Simulation summary

| crystal | symmetry | functional | molecular N$_{2}$ adsorption energy (DFT, r2SCAN) [eV] |
|---|---|---|---|
| ScTiGa$_{4}$ (001) surface | I$\bar{4}$m2 | DFT (r2SCAN) | -0.60 |
| Sc$_{3}$SbTe$_{2}$ (010) surface | Immm | DFT (r2SCAN) | -0.47 |